With r2SCAN, we obtain for Li2HgSnTe4 (I-4, tetragonal) (temperature: 300, carriers: electrons, doping: 19) a μe (AMSET, 300 K, second-best axis) of 30 cm2/V·s, an electrical conductivity at an electron concentration of 10¹⁹ cm⁻³ and 300 K (AMSET) of 80 S/cm and an electron deformation potential of 1.1 eV.